Computed values

r²SCAN predicts that AgMg₂O₆W [P1] (temperature: 600 K) has a κ_ph of 2.0 W m⁻¹ K⁻¹, a lattice thermal conductivity κ_pure of isotopically pure material of 2.0 W m⁻¹ K⁻¹, a lattice thermal conductivity at a grain size of 100 nm of 1.8 W m⁻¹ K⁻¹, a phononic thermal diffusivity of 0.60 mm²/s, a volumetric specific heat at constant volume of 3.38 MJ/(m³ K) and a heat-capacity-weighted mean anharmonic linewidth relative to frequency (%) of 7.1.
WC predicts that manganese aluminum [Pm3̄m] (ε_[111] = -0.75%, uniaxial) has a net magnetization of 0.93 μB per atom.
MS-B86bl gives the (112̄0) facet of CNbTa [P3m1] (t_film = 6.2 Å) a DOS near E_F (about ±0.2 eV) of 0.879 states/eV per atom.
r²SCAN predicts that CuF₆Li₂Mg [P1] has an E_hull of 26 meV atom⁻¹, a cohesive energy (E_coh) of 4.35 eV/atom and a crystal density of 3.54 g/cm3.